tetragonal Rh3CuAl4 (space group P4/mmm, no. 123) by r2SCAN → shear modulus of elasticity 105 GPa, modulus of elasticity 267 GPa